Calculated properties

We ran r2SCAN on SmIr2B2 [Fddd, orthorhombic] and found that its absorption cross section per particle volume (C_abs/V) for a small sphere immersed in water, 400 to 700 nm is 11 μm²/μm³ and its absorption cross section per particle volume (C_abs/V) for a small sphere immersed in water, 700 to 1350 nm is 10 μm²/μm³. We ran r2SCAN on La4RhAgAu2 [R-3m, rhombohedral] and found that its absorption cross section per particle volume (C_abs/V) for a small sphere immersed in water, 400 to 700 nm is 19 μm²/μm³ and its absorption cross section per particle volume (C_abs/V) for a small sphere immersed in water, 700 to 1350 nm is 8.3 μm²/μm³. We ran r2SCAN on Bi3Ni18AsS16 [I4/mmm, tetragonal] and found that its absorption cross section per particle volume (C_abs/V) for a small sphere immersed in water, 400 to 700 nm is 19 μm²/μm³ and its absorption cross section per particle volume (C_abs/V) for a small sphere immersed in water, 700 to 1350 nm is 5.4 μm²/μm³. When YMgZnIn [F-43m, cubic] is calculated with r2SCAN, the absorption cross section per particle volume (C_abs/V) for a small sphere immersed in water, 400 to 700 nm is 11 μm²/μm³ and the absorption cross section per particle volume (C_abs/V) for a small sphere immersed in water, 700 to 1350 nm is 6.4 μm²/μm³. We ran r2SCAN on MgNi2P [Cmcm, orthorhombic] and found that its absorption cross section per particle volume (C_abs/V) for a small sphere immersed in water, 400 to 700 nm is 20 μm²/μm³ and its absorption cross section per particle volume (C_abs/V) for a small sphere immersed in water, 700 to 1350 nm is 6.9 μm²/μm³. We ran r2SCAN on Pd2AuGa2 [P4/mbm, tetragonal] and found that its absorption cross section per particle volume (C_abs/V) for a small sphere immersed in water, 400 to 700 nm is 18 μm²/μm³ and its absorption cross section per particle volume (C_abs/V) for a small sphere immersed in water, 700 to 1350 nm is 6.7 μm²/μm³. We ran r2SCAN on PdAg2 [C2/m, monoclinic] and found that its absorption cross section per particle volume (C_abs/V) for a small sphere immersed in water, 400 to 700 nm is 24 μm²/μm³ and its absorption cross section per particle volume (C_abs/V) for a small sphere immersed in water, 700 to 1350 nm is 5.8 μm²/μm³. We ran r2SCAN on Rh3CuIn2 [P4/mmm] and found that its absorption cross section per particle volume (C_abs/V) for a small sphere immersed in water, 400 to 700 nm is 18 μm²/μm³ and its absorption cross section per particle volume (C_abs/V) for a small sphere immersed in water, 700 to 1350 nm is 5.9 μm²/μm³.